First-principles data

DFT (r2SCAN) predicts that MoMnC (Fdd2) has a shear modulus of 115 GPa and a Young's modulus of 288 GPa.
DFT (r2SCAN) predicts that AgZnAlO3 (P4/nmm) has an energy of formation of -1.69 eV/atom.